{"compound": "orthorhombic LaCrO₃(100) covered by AuCu3-type TmIn₃(110)", "method": "r2SCAN+rVV10 with HSE06 band edges", "remark": "this method failed a lab check: a barrier's change between two metals on one substrate; 4f levels left out", "electron barrier [eV]": 1.51, "hole barrier [eV]": 2.90}
{"compound": "β-Ga₂O₃(001)–HfH₂ interface", "method": "r2SCAN with HSE06 band edges", "remark": "this method failed its lab check", "electron barrier [eV]": -0.02, "hole barrier [eV]": 4.20}
{"compound": "orthorhombic BaSiO₃(001) covered by orthorhombic PdSi(011)", "method": "r2SCAN+rVV10 with HSE06 band edges", "remark": "this method failed a lab check: a barrier's change between two metals on one substrate", "electron barrier [eV]": 1.61, "hole barrier [eV]": 4.84}
{"compound": "GaP(001)–V₃Rh interface", "method": "r2SCAN with HSE06 band edges", "remark": "this method failed its lab check", "electron barrier [eV]": 1.34, "hole barrier [eV]": 0.89}
{"compound": "tetragonal BaO₂(001) covered by cubic ScPt₃(100)", "method": "r2SCAN+rVV10 with HSE06 band edges", "remark": "this method failed a lab check: a barrier's change between two metals on one substrate", "electron barrier [eV]": -0.11, "hole barrier [eV]": 3.96}
{"compound": "Ru(0001) on In2O3(110) (bixbyite structure)", "method": "r2SCAN+rVV10 with HSE06 band edges", "electron barrier [eV]": -0.22}
{"compound": "rhombohedral CuAlO₂(011̄2) covered by body-centered tetragonal In(101)", "method": "r2SCAN+rVV10 with HSE06 band edges", "remark": "this method failed a lab check: a barrier's change between two metals on one substrate", "electron barrier [eV]": 1.21, "hole barrier [eV]": 2.29}
{"compound": "cubic Cs₂GeF₆(111) covered by bcc V(110)", "method": "r2SCAN+rVV10 with HSE06 band edges", "remark": "this method failed a lab check: a barrier's change between two metals on one substrate", "electron barrier [eV]": 0.707, "hole barrier [eV]": 8.09}
{"compound": "cubic LaN(100) covered by α-Al(100)", "method": "r2SCAN+rVV10 with HSE06 band edges", "remark": "this method failed a lab check: a barrier's change between two metals on one substrate", "electron barrier [eV]": -0.395, "hole barrier [eV]": 1.04}
{"compound": "tetragonal CdZnTe₂(001) [zincblende (100)] covered by hexagonal WN(101̄2), fit 3", "method": "r2SCAN+rVV10 with HSE06 band edges", "remark": "this method failed a lab check: a barrier's change between two metals on one substrate", "electron barrier [eV]": 0.515, "hole barrier [eV]": 1.01}
{"compound": "ilmenite-type CaSnO₃(0001) covered by fcc Cu(111)", "method": "r2SCAN+rVV10 with HSE06 band edges", "remark": "this method failed a lab check: a barrier's change between two metals on one substrate", "electron barrier [eV]": 1.15, "hole barrier [eV]": 3.65}
{"compound": "Be_Ga or Be_In substitutional defect at the TiN(001)/In₀.₅Ga₀.₅As(001) interface", "system": "incorporated dose: 1.44x10^14 at/cm2", "method": "HSE06", "remark": "the Fermi level reaches a band edge; an idealized interface; the same calculation in r2SCAN failed its lab check on Si and Ge", "electron barrier [eV]": 0.72, "hole barrier [eV]": -0.09}
{"compound": "Pm-3m FeNi3(111) on Fm-3m Xe(111)", "method": "r2SCAN+rVV10 with HSE06 band edges", "remark": "this method failed a lab check: a barrier's change between two metals on one substrate", "electron barrier [eV]": 3.49, "hole barrier [eV]": 3.48}
{"compound": "trigonal ZrS₂(0001) covered by cubic VH₂(111)", "method": "r2SCAN+rVV10 with HSE06 band edges", "remark": "this method failed a lab check: a barrier's change between two metals on one substrate", "electron barrier [eV]": 0.21, "hole barrier [eV]": 1.46}
{"compound": "V2B3 on CdTe(110)", "method": "r2SCAN with HSE06 band edges", "remark": "this method failed its lab check", "electron barrier [eV]": 0.00, "hole barrier [eV]": 1.24}
{"compound": "V3Ge on Si(111)", "method": "r2SCAN with HSE06 band edges", "electron barrier [eV]": 0.45, "hole barrier [eV]": 0.67}
{"compound": "Au(111)/Hf-ended SrHfO₃(010)", "method": "r2SCAN+rVV10 with HSE06 band edges", "electron barrier [eV]": 3.33}
{"compound": "TaNi2Ga on O-terminated diamond(110)", "method": "r2SCAN with HSE06 band edges", "remark": "this method failed its lab check", "electron barrier [eV]": 3.23, "hole barrier [eV]": 2.07}
{"compound": "HfSi on CdSe(0001)", "method": "r2SCAN with HSE06 band edges", "remark": "this method failed a lab check: a barrier's change between two contacts on one III–V crystal; this method failed a lab check: a barrier's change between two nitrides or other such compounds on Si or Ge", "electron barrier [eV]": -0.58, "hole barrier [eV]": 1.99}
{"compound": "Ir(111) on Ta3N5(110) (pseudobrookite structure)", "method": "r2SCAN+rVV10 with HSE06 band edges", "electron barrier [eV]": 0.89}
{"compound": "Cmcm CrB(010) on P-3m1 Ge2Sb2Te5(0001)", "method": "r2SCAN+rVV10 with HSE06 band edges", "remark": "this method failed a lab check: a barrier's change between two metals on one substrate", "electron barrier [eV]": 0.06, "hole barrier [eV]": 0.27}
{"compound": "1L-SnO on an IrTe₂ electrode", "method": "r2SCAN+rVV10 with HSE06 band edges", "remark": "this method failed a lab check: a barrier's change between two contacts, against spectra", "electron barrier [eV]": 2.253, "hole barrier [eV]": 1.735}
{"compound": "diamond(111)–TiN interface", "method": "r2SCAN with HSE06 band edges", "remark": "this method failed its lab check", "electron barrier [eV]": 4.30, "hole barrier [eV]": 1.00}
{"compound": "cubic CdS(110) covered by bcc Cr(110)", "method": "r2SCAN+rVV10 with HSE06 band edges", "remark": "this method failed a lab check: a barrier's change between two metals on one substrate", "electron barrier [eV]": -0.26, "hole barrier [eV]": 2.37}